BaSr2Pd2 (Cmc2_1) by r²SCAN+D3(BJ)-ATM => cell volume V 675.0 Å³, number of atoms in the cell 20, volume per atom 33.75 Å³
V3WIr4 (Pmmm) by r²SCAN => cell volume V (8 atoms) 112.1 Å³, volume per atom 14.01 Å³
CaMgAg (Pnma) by r²SCAN => cell volume V 297.8 Å³, number of formula units Z 4
La2Ir4GaGe3 (P-4m2) by SevenNet-0 (machine-learned potential) => cell volume V 191.1 Å³, number of formula units Z 1
Bi2AlSe4Br (C2/m) by r²SCAN+rVV10 => cell volume V (16 atoms) 418.2 Å³, volume per atom 26.14 Å³
HfZr2Pt3Al3 (Amm2) by r²SCAN => cell volume V (Z = 2) 316.3 Å³
TiP4 (Cmmm) by HSE => cell volume V 159.3 Å³, number of atoms in the cell 10
AgLa (Pm-3m) by DFT-LDA => cell volume V 51.01 Å³, number of formula units Z 1, volume per atom 25.51 Å³
Cd3Mg3SeTe5 (Cm) by GGA-PBEsol => cell volume V 780.3 Å³, number of formula units Z 2
V3O4 (I4_1md) by r²SCAN => cell volume V 299.9 Å³, number of atoms in the cell 28
WZ AlAs by r²SCAN => cell volume V 91.50 Å³, number of atoms in the cell 4
Ni (Fm-3m) by GGA-PBE => cell volume V (4 atoms) 43.64 Å³
scheelite-type LiGdF4 by DFT-LDA => cell volume V (24 atoms) 280.6 Å³
Au2AgSn (P4/mmm) by MACE-MPA-0 (machine-learned potential) => cell volume V (Z = 1) 79.78 Å³, volume per atom 19.94 Å³
TaNbCo4 (F-43m) by GGA-PBEsol => cell volume V (24 atoms) 292.2 Å³, volume per atom 12.17 Å³
Cu2SbAsS8 (C2) by r²SCAN+D3(BJ) => cell volume V (24 atoms) 595.2 Å³